YOF in #62
functional: r2SCAN
Cv (T = 50 K): 7.2 J/(mol K)
Cv (T = 100 K): 25.5 J/(mol K)
Cv (T = 200 K): 50.7 J/(mol K)
Cv (T = 298 K): 61.8 J/(mol K)
Cv (T = 600 K): 71.1 J/(mol K)
Cv (T = 1000 K): 73.5 J/(mol K)

MnGe(BO3)2 in #148
functional: r2SCAN+U
Cv (T = 50 K): 12 J/(mol K)
Cv (T = 100 K): 48 J/(mol K)
Cv (T = 200 K): 111 J/(mol K)
Cv (T = 298 K): 152 J/(mol K)
Cv (T = 600 K): 209 J/(mol K)
Cv (T = 1000 K): 232 J/(mol K)

alpha-SnF2
functional: r2SCAN
Cv (T = 50 K): 24.6 J/(mol K)
Cv (T = 100 K): 44.7 J/(mol K)
Cv (T = 200 K): 62.4 J/(mol K)
Cv (T = 298 K): 68.4 J/(mol K)
Cv (T = 600 K): 73.2 J/(mol K)
Cv (T = 1000 K): 74.1 J/(mol K)
expt.: heat capacity = 72.4 J/(mol K) (298.15 K)

CaCu5-type LaCu5
functional: r2SCAN
Cv (T = 50 K): 54.0 J/(mol K)
Cv (T = 100 K): 108.0 J/(mol K)
Cv (T = 200 K): 136.8 J/(mol K)
Cv (T = 298 K): 143.4 J/(mol K)
Cv (T = 600 K): 148.2 J/(mol K)
Cv (T = 1000 K): 149.4 J/(mol K)

hcp Y
functional: r2SCAN
Cv (T = 50 K): 11.8 J/(mol K)
Cv (T = 100 K): 20.2 J/(mol K)
Cv (T = 200 K): 23.6 J/(mol K)
Cv (T = 298 K): 24.3 J/(mol K)
Cv (T = 600 K): 24.8 J/(mol K)
Cv (T = 1000 K): 24.9 J/(mol K)
expt.: heat capacity = 26.5 J/(mol K) (α, 298 K)

ordered In0.25Ga0.75N in #8
functional: r2SCAN
Cv (T = 50 K): 5.0 J/(mol K)
Cv (T = 100 K): 14.6 J/(mol K)
Cv (T = 200 K): 27.8 J/(mol K)
Cv (T = 298 K): 36.2 J/(mol K)
Cv (T = 600 K): 45.6 J/(mol K)
Cv (T = 1000 K): 48.2 J/(mol K)

trirutile V2WO6
functional: r2SCAN+U
Cv (T = 50 K): 17.1 J/(mol K)
Cv (T = 100 K): 57.6 J/(mol K)
Cv (T = 200 K): 128.7 J/(mol K)
Cv (T = 298 K): 167.4 J/(mol K)
Cv (T = 600 K): 207.0 J/(mol K)
Cv (T = 1000 K): 217.8 J/(mol K)

oxammite ((NH4)2C2O4·H2O)
functional: r2SCAN+rVV10
Cv (T = 50 K): 38 J/(mol K)
Cv (T = 100 K): 86 J/(mol K)
Cv (T = 200 K): 150 J/(mol K)
Cv (T = 298 K): 194 J/(mol K)
Cv (T = 600 K): 285 J/(mol K)
Cv (T = 1000 K): 357 J/(mol K)

WF5 in C2/c
functional: r2SCAN+U+rVV10
Cv (T = 50 K): 37.8 J/(mol K)
Cv (T = 100 K): 69.6 J/(mol K)
Cv (T = 200 K): 104.4 J/(mol K)
Cv (T = 298 K): 121.8 J/(mol K)
Cv (T = 600 K): 141.0 J/(mol K)
Cv (T = 1000 K): 146.4 J/(mol K)

Sc8N5 in #166
functional: r2SCAN
Cv (T = 50 K): 18 J/(mol K)
Cv (T = 100 K): 90 J/(mol K)
Cv (T = 200 K): 205 J/(mol K)
Cv (T = 298 K): 259 J/(mol K)
Cv (T = 600 K): 306 J/(mol K)
Cv (T = 1000 K): 317 J/(mol K)

Rb2Pt(CN)4 in #74
functional: r2SCAN
Cv (T = 50 K): 85 J/(mol K)
Cv (T = 100 K): 129 J/(mol K)
Cv (T = 200 K): 182 J/(mol K)
Cv (T = 298 K): 208 J/(mol K)
Cv (T = 600 K): 236 J/(mol K)
Cv (T = 1000 K): 253 J/(mol K)

K2PdCl4 in #123
functional: r2SCAN+rVV10
Cv (T = 50 K): 64.4 J/(mol K)
Cv (T = 100 K): 117.6 J/(mol K)
Cv (T = 200 K): 154.7 J/(mol K)
Cv (T = 298 K): 164.5 J/(mol K)
Cv (T = 600 K): 172.2 J/(mol K)
Cv (T = 1000 K): 173.6 J/(mol K)

cuprostibite (Cu2Sb)
functional: r2SCAN
Cv (T = 50 K): 31.5 J/(mol K)
Cv (T = 100 K): 57.0 J/(mol K)
Cv (T = 200 K): 69.6 J/(mol K)
Cv (T = 298 K): 72.3 J/(mol K)
Cv (T = 600 K): 74.1 J/(mol K)
Cv (T = 1000 K): 74.7 J/(mol K)
expt.: heat capacity = 76.6 J/(mol K) (298 K)

Ba2CaAg2S4 in #12
functional: r2SCAN+rVV10
Cv (T = 50 K): 83.7 J/(mol K)
Cv (T = 100 K): 153.9 J/(mol K)
Cv (T = 200 K): 201.6 J/(mol K)
Cv (T = 298 K): 213.3 J/(mol K)
Cv (T = 600 K): 221.4 J/(mol K)
Cv (T = 1000 K): 223.2 J/(mol K)

hexagonal Ge2Sb2Te5
functional: r2SCAN+rVV10
Cv (T = 50 K): 125.1 J/(mol K)
Cv (T = 100 K): 188.1 J/(mol K)
Cv (T = 200 K): 214.2 J/(mol K)
Cv (T = 298 K): 219.6 J/(mol K)
Cv (T = 600 K): 223.2 J/(mol K)
Cv (T = 1000 K): 224.1 J/(mol K)
expt.: Ge2Sb2Te5 (phase not stated): heat capacity = 210 J/(mol K)

Cs3Sr2USe6 in #12
functional: r2SCAN+rVV10
Cv (T = 50 K): 157 J/(mol K)
Cv (T = 100 K): 245 J/(mol K)
Cv (T = 200 K): 283 J/(mol K)
Cv (T = 298 K): 292 J/(mol K)
Cv (T = 600 K): 298 J/(mol K)
Cv (T = 1000 K): 299 J/(mol K)